Compound, Space group, Theory, Remark, Result
CdPu4O12, "C2/m, #12", r2SCAN+U, -, volume of the conventional unit cell (Z = 2) 555.6 Å³
ZnAlSe2, "P-3m1, #164", r2SCAN+rVV10, -, conventional cell volume (8 atoms) 190.6 Å³
Rb2CaSnTe4, "I-42m, #121", r2SCAN+rVV10, -, cell volume V 597.4 Å³; number of formula units Z 2; volume per atom 37.34 Å³
TaMo2N3, "P-6m2, #187", r2SCAN+D3(BJ)-ATM, -, unit cell volume (12 atoms) 122.1 Å³
K2SiAs2, "Ibam, #72", DFT (r2SCAN), -, volume of the conventional unit cell (20 atoms) 593.2 Å³
Co2CrFe3O8, "R-3m, #166", SevenNet-0 (machine-learned potential), not the ground state, unit cell volume (hexagonal axes) 467.1 Å³; number of atoms in the cell 42
Cd2SSe, "Cm, #8", DFT-PBE, -, volume of the conventional unit cell 670.0 Å³; number of formula units Z 6
GdRh3B, "Pm-3m, #221", r2SCAN+rVV10, -, unit cell volume (Z = 1) 72.95 Å³
NaMo2O4, "Fd-3m, #227", DFT-PBEsol, not the ground state, conventional cell volume (56 atoms) 680.7 Å³; volume per atom 12.15 Å³
GaIn2As2Sb, "P3m1, #156", PET-MAD-S 1.6 (machine-learned potential), -, conventional cell volume (Z = 1) 172.0 Å³
ZrNb2MoC4, "R-3m, #166", DFT-PBEsol, -, "volume of the conventional unit cell (hexagonal axes, 24 atoms) 267.9 Å³; volume per atom 11.16 Å³"
RuNiCu3, "I4mm, #107", DFT-PBEsol, -, unit cell volume (10 atoms) 116.2 Å³; volume per atom 11.62 Å³